Formula  Symmetry  Method  Electronic density of states at the Fermi level N(E_F) [per eV per atom]
intermetallic Co₂Zn  I4/mmm  DFT (r2SCAN)  0.52
intermetallic CuSn₂  I4/mcm  DFT (r2SCAN)  0.38